RbInSn3Ge2 (Pc)
functional: r²SCAN
unit cell volume (Z = 2): 445.8 Å³
volume per atom: 31.84 Å³